At the DFT-PBEsol level, SnSi3 (space group Pmma) (uniaxial strain ε = -1% along [001]) shows an atomic volume of 23.0 Å³/atom.

According to r²SCAN+D3(BJ), K5H4F (space group R-3m) has an atomic volume of 21.0 Å³/atom.

According to r²SCAN+rVV10, Ba2Te3 (space group I41/amd) has a heat of formation of -1.63 eV atom⁻¹.

When InNaS2 (R-3m) is measured, the band gap is 2.3 eV. At the GW (G0W0@r²SCAN) level, InNaS2 (space group R-3m) (start: r²SCAN) shows a calculated bandgap of 3.38 eV.

At the DFT-r2SCAN level, RuNiBaP2 (space group I-4m2) shows a Ni magnetic moment of 0.27 μB and a Ru magnetic moment of 0.19 μB.

At the DFT-r2SCAN level, MgAgIn (space group P-6m2) shows an abs. cross section per particle volume (small sphere in water, 400–700 nm) of 7.6 μm²/μm³ and an abs. cross section per particle volume (small sphere in water, 700–1350 nm) of 3.6 μm²/μm³.

At the DFT-r2SCAN level, GaNaSi2O6 clinopyroxene shows a root-mean-square displacement of silicon atoms along a at 298 K of 0.058 angstrom, an rms displacement of Si along the b axis at 298 K of 0.063 angstrom, a square root of the c-axis mean-square displacement (MSD) of Si at 298 K of 0.059 angstrom, a root-mean-square displacement of oxygen atoms along a at 298 K of 0.075 angstrom, an rms displacement of O along the b axis at 298 K of 0.080 angstrom and a square root of the c-axis mean-square displacement (MSD) of O at 298 K of 0.076 angstrom.

At the DFT-HSE06 level, CaZnAsO5H (space group P212121) shows a lattice contribution to the a-axis thermal conductivity at 300 K (HSE06 + BTE) of 1.49 W/m-K, a b-axis lattice thermal conductivity at 300 K (HSE06, phonon BTE) of 1.22 W/m-K, a component of the lattice thermal conductivity tensor along c at 300 K (DFT-HSE06, BTE) of 1.46 W/m-K, a phonon mean free path at 50% cumulative lattice thermal conductivity at 300 K (BTE, HSE06) of 9.9 nm, a HSE06-BTE average κ_lat at 300 K with no isotope scattering of 1.40 W/m-K and a four-phonon scattering rate normalized to the total rate for heat-carrying phonons at 300 K (BTE at the HSE06 level) of 13.2 %.

According to DFT-HSE06, InPdSr2O6 (space group P21/c) has a calculated bandgap of 0.27 eV.

At the r²SCAN+rVV10 level, La8SiAs5 (space group I-4) shows a stiffness coefficient c11 of 121 GPa, a stiffness coefficient c12 of 37.0 GPa, a stiffness coefficient c13 of 39.0 GPa, a stiffness coefficient c33 of 121 GPa, a stiffness coefficient c44 of 28.0 GPa and a stiffness coefficient c66 of 28.1 GPa.

At the Ziman's formula (on r²SCAN's electron-phonon coupling, with PBEsol's spin-orbit correction) level, Zr2PbC (space group P63/mmc) shows a temperature coefficient of the phonon-limited resistivity at 300 K of 0.381 % per K.

At the DFT-r2SCAN level, the (123) face of Ga8Ni3Y3 (space group Immm) (spin-unpolarized) shows a specific surface energy of 1.32 J m⁻².

At the DFT-r2SCAN level, Nb4TaC4 (space group I4/m) shows an average interband ε₂ between 800 and 2500 nm of 38.

At the DFT-HSE06 level, Mo2WS6 (space group P3m1) shows an electronic part of the relative permittivity (ε_el) of 10.5, a refractive index of 3.24, a Δn of 1.482, a reflectivity below the band gap of 0.279 and a clamped-ion polarisability of 30.4 Å³ per formula unit.

At the DFT-r2SCAN level, InY3O6 (space group R-3) (remark: without LO-TO splitting) shows an ω_max(Γ) of 614 1/cm.

According to r²SCAN+U, Ca4ZnCoSi4O14 (space group P-4) has an atomic volume of 12.7 Å³/atom.

According to r²SCAN+rVV10, monolayer GaSe on NiSi2(111) has a rigid work of separation of 0.375 J m⁻², a height of the monolayer above the substrate surface of 2.983 angstrom, a work function Φ of the contact of 4.576 eV and a vacuum level change (sheet-covered minus bare surface) of -0.058 eV.

According to DFT-HSE06, a N substitutional on O in La2O2Se (space group P-3m1) has an E(0/1-) - E_VBM of 0.73 eV and an E_CBM - E(0/1-) of 2.65 eV.

According to PBEsol+DMFT, CrTi3N4 (space group R-3m) has a largest persistent d-electron local moment in the paramagnet of 1.826 μB and a largest instantaneous d-shell magnetic moment of 2.394 μB.

At the DFT-r2SCAN level, AlNiZr (space group P-62m) shows an orbital-resolved DOS at E_F for Zr 4d (eV⁻¹ per Zr atom) of 0.48, an orbital-resolved DOS at E_F for Ni 3d (eV⁻¹ per Ni atom) of 0.26 and an orbital-resolved DOS at E_F for Al 3p (eV⁻¹ per Al atom) of 0.15.

According to DFT-r2SCAN, Ag6SrP2 (space group P4/mmm) has an unscreened Drude plasma energy of 4.19 eV, a lowest principal unscreened plasma frequency of 3.71 eV, a lowest plasmon excitation energy of 10.89 eV, a solar energy absorption of an opaque layer of 43 %, a luminous transmittance of a 10 nm thick film of 36 % and a width of the hyperbolic region of 0.00 eV.

According to mTASK, Zn5Mg2STe6 (space group Cm) has a calculated bandgap of 2.66 eV.

According to r²SCAN+U and HSE06, CrP2O7 (space group P21) has an electronic part of the relative permittivity (ε_el) of 3.63, an ionic permittivity of 6.58, a refractive index of 1.90, a Δn of 0.252, a reflectivity below the band gap of 0.097 and a clamped-ion polarisability of 13.8 Å³ per formula unit.

At the r²SCAN shifted to the HSE06 gap level, Fe2TlS3 (space group P21/m) shows a n(589 nm) at 34° from the a axis of 2.71, a n at 589 nm along the indicatrix axis 47° from the crystallographic c axis of 3.23 and a refractive index along the b axis at 589 nm of 3.28.

According to optPBE-vdW, a Hf substitutional on La in ZnLaSbS (space group R-3m) (1/8 substitution) has a substitution energy E_sub of 2.59 eV.

According to DFT-r2SCAN, MgCs2H4 (space group I4/mmm) has an electronic part of the relative permittivity (ε_el) of 3.38, an ionic permittivity of 5.79, a refractive index of 1.84, a Δn of 0.057, a reflectivity below the band gap of 0.087 and a clamped-ion polarisability of 14.4 Å³ per formula unit.

At the r²SCAN shifted to the HSE06 gap+SOC level, TlRb5F6 (space group C2/m) shows a threshold energy for direct absorption of 1 per micrometer of 5.75 eV, a calculated absorption threshold measured from the band-gap energy of 0.02 eV, a threshold energy for direct absorption of 10 per micrometer of 5.75 eV, a direct-transition absorption coefficient α(589 nm) of 0.00 per μm and an ideal solar conversion efficiency of a 0.5 micron thick PV cell without phonon-assisted absorption of 0.0 %.

At the DFT-r2SCAN level, huntite-type ErAl3B4O12 shows a stiffness coefficient c11 of 427 GPa, a stiffness coefficient c12 of 213 GPa, a stiffness coefficient c13 of 99.0 GPa, a stiffness coefficient c33 of 283 GPa, a stiffness coefficient c44 of 76.1 GPa and a stiffness coefficient c14 of 26.1 GPa.

At the DFT-r2SCAN level, ThRe2SiC (space group Cmcm) shows a calculated bandgap of 0.00 eV.

At the r²SCAN+SOC level, Ba3MgNb2O9 (space group P-3m1) shows a r2SCAN+SOC band gap of 3.28 eV.

At the DFT-PBEsol level, TiSrBaSeS3 (space group P21) shows an orientationally averaged electronic relative permittivity ε_r,∞ of 5.847 and a long-wavelength index of refraction (isotropic average) of 2.418.

According to r²SCAN with HSE06 band edges, a C substitutional on P in Sn2BeMgP4 (space group I-4) (at the allowed chemical potentials that minimize its formation energy) (remark: further charges may be stable) has a midgap formation energy of 2.53 eV.